Calculated properties

When Br4 K1 Pb1 Rb1 (Imma) is calculated with DFT-r2SCAN, the magnetic moment is 0.00 μB/atom.
We ran r2SCAN+rVV10 on Cs2PbI2Cl2 (I4/mmm) and found that its magnetic moment is 0.00 μB/atom.